| Crystal | Space group | Method | Remark | Result |
|---|---|---|---|---|
| RbPmTe$_{4}$ | #125 | r²SCAN+rVV10 | 4f levels left out | calculated least direct gap 1.18 eV; calculated band gap with spin-orbit coupling 0.37 eV; calculated least direct gap with spin-orbit coupling 1.12 eV |
| RbNa2SbS4 | I-42m | DFT-HSE06 | - | calculated least direct gap 3.52 eV; calculated band gap with spin-orbit coupling 3.51 eV; calculated least direct gap with spin-orbit coupling 3.51 eV |
| Na$_{2}$LiNp$_{3}$Se$_{6}$ | #12 | r²SCAN+rVV10 | - | calculated least direct gap 0.73 eV; calculated band gap with spin-orbit coupling 0.26 eV |
| Fe$_{5}$Ge$_{3}$O$_{12}$ | #43 | DFT-HSE06 | - | calculated least direct gap 1.60 eV |
| AgPb2BrCl4 | C2/m | DFT-HSE06 | - | calculated least direct gap 4.05 eV; calculated band gap with spin-orbit coupling 3.17 eV; calculated least direct gap with spin-orbit coupling 3.39 eV |
| Cs$_{2}$Zn$_{2}$CrTe$_{4}$ | #12 | DFT-HSE06 | - | calculated least direct gap 2.43 eV; calculated band gap with spin-orbit coupling 2.26 eV |
| Rb$_{2}$TlCrF$_{6}$ | #225 | DFT-HSE06 | - | calculated least direct gap 5.65 eV; calculated band gap with spin-orbit coupling 5.41 eV |
| Zr$_{3}$GeO$_{8}$ | #121 | DFT-HSE06 | - | calculated least direct gap 5.93 eV; calculated band gap with spin-orbit coupling 5.72 eV |
| NaRaY(BO3)2 | R-3 | DFT-HSE06 | - | calculated least direct gap 5.24 eV; calculated band gap with spin-orbit coupling 5.24 eV; calculated least direct gap with spin-orbit coupling 5.24 eV |
| La$_{2}$(SeO$_{3}$)$_{3}$ (lanthanum(III) selenite) | #2 | DFT-HSE06 | - | calculated least direct gap 5.10 eV |
| ordered BeSiAs$_{0.5}$P$_{1.5}$ | #5 | GW (G0W0 from r²SCAN) | - | calculated least direct gap 2.05 eV; quasiparticle weight at valence top 0.78; quasiparticle weight at conduction bottom 0.80; calculated band gap with spin-orbit coupling 1.90 eV; calculated least direct gap with spin-orbit coupling 2.01 eV |
| SrTiSi2O7 | C2 | DFT-HSE06 | - | calculated least direct gap 4.67 eV; calculated band gap with spin-orbit coupling 4.67 eV |
| HgCd$_{2}$O$_{3}$ | #166 | DFT-HSE06 | - | calculated least direct gap 1.48 eV |
| RbKPbSnBr$_{2}$Cl$_{4}$ | #11 | r²SCAN+rVV10 | - | calculated least direct gap 3.56 eV |
| BiMgFeO5 | P21/c | DFT-HSE06 | - | calculated least direct gap 2.12 eV; calculated band gap with spin-orbit coupling 2.10 eV |
| Cs$_{2}$NbBr$_{2}$Cl$_{4}$ | #139 | DFT-HSE06 | - | calculated least direct gap 1.40 eV |